According to r2SCAN meta-GGA, C6 Co1 Mn22 in Fm-3m has a magnetic moment of 0.96 μB per formula unit.
According to r2SCAN meta-GGA, Ca1 Ga1 Li1 in Pnma has a magnetic moment of 0.00 μB per formula unit.
At the r²SCAN+rVV10 level, ilmenite-type ZnMnO3 shows a magnetic moment of 3.0 μB per formula unit.
At the r²SCAN+U level, Ca1 Cu2 O3 in Cmmm shows a magnetic moment of 0.00 μB per formula unit.
According to HSE06+D3, lautite (CuAsS) in Pnma has a magnetic moment of 0.00 μB per formula unit.
According to rev-vdW-DF2, Cl5 Cs3 Cu1 K1 in Imm2 has a magnetic moment of 0.00 μB per formula unit.
At the r2SCAN meta-GGA level, Ba5 Ni2 O14 V3 in P-3m1 (remark: another spin order may be lower) shows a magnetic moment of 5.02 μB per formula unit.
According to r²SCAN+rVV10, FeSi2 in I4/mmm (remark: another spin order may be lower) has a magnetic moment of 1.81 μB per formula unit.
At the HSE06 hybrid DFT level, C2 Li2 in Immm shows a magnetic moment of 0.00 μB per formula unit.
At the r2SCAN meta-GGA level, B2 Co3 Li2 in Pbam shows a magnetic moment of 0.00 μB per formula unit.
According to r2SCAN meta-GGA, Ba2FeO3 in Immm (remark: other calculations of this phase find no net moment) has a magnetic moment of 3.96 μB per formula unit.
According to r²SCAN+U, CoVAs2O6 in P4122 has a magnetic moment of 0.00 μB per formula unit.
According to r2SCAN meta-GGA, Co1 Ni9 Y2 in Immm has a magnetic moment of 4.99 μB per formula unit.
According to r²SCAN+U+rVV10, MoICl6 in C2/m has a magnetic moment of 0.00 μB per formula unit.
At the DFT (PBE) level, Al2 Ce1 La1 Si2 in Imm2 (remark: another spin order may be lower) shows a magnetic moment of 0.91 μB per formula unit.
According to r²SCAN+U, Ba3 Fe2 Np1 O9 in P-3m1 has a magnetic moment of 0.00 μB per formula unit.
At the r²SCAN+rVV10 level, As1 Fe1 K1 in P4/nmm shows a magnetic moment of 0.00 μB per formula unit.
At the r²SCAN+rVV10 level, S1 Tl1 in P63/mmc shows a magnetic moment of 0.00 μB per formula unit.
At the r2SCAN meta-GGA level, SrPd3H2 in R-3m shows a magnetic moment of 0.00 μB per formula unit.
According to r²SCAN+rVV10, K2Sn2S3 in P21/c has a magnetic moment of 0.00 μB per formula unit.
According to DFT (PBEsol), Ir1 Si1 Zr1 in Pnma has a magnetic moment of 0.00 μB per formula unit.
At the r²SCAN+rVV10 level, Bi1 Co1 Mn1 in Pnma (remark: another spin order may be lower) shows a magnetic moment of 5.05 μB per formula unit.
According to DFT (PBEsol), LaCuO2 in P63/mmc has a magnetic moment of 0.00 μB per formula unit.
At the rev-vdW-DF2 level, Mn4 Ta1 Ti1 in F-43m (remark: other calculations of this phase find no net moment) shows a magnetic moment of 2.64 μB per formula unit.
According to r2SCAN meta-GGA, Al1 Be2 Ge2 N5 in P-3m1 has a magnetic moment of 0.00 μB per formula unit.
At the r2SCAN meta-GGA level, Au1 Rb1 Sn15 Te15 in P1 shows a magnetic moment of 0.00 μB per formula unit.
According to HSE06 hybrid DFT, Al1 Au1 Cu1 Ga1 Te4 in I-4 has a magnetic moment of 0.00 μB per formula unit.
At the r2SCAN meta-GGA level, B2 Fe1 Ta1 Ti1 in Cmmm shows a magnetic moment of 0.00 μB per formula unit.
According to DFT (PBEsol), L12 Ni3Fe in Pm-3m has a magnetic moment of 4.78 μB per formula unit.
According to HSE12, Ti4CoAg3 in P4/mmm (remark: another spin order may be lower) has a magnetic moment of 4.63 μB per formula unit.
At the r²SCAN+rVV10 level, F5 H4 K1 in P422 shows a magnetic moment of 0.00 μB per formula unit.
According to HSE06 hybrid DFT, Mo1 S2 Se4 V2 in P3m1 (remark: other calculations of this phase find no net moment) has a magnetic moment of 2.00 μB per formula unit.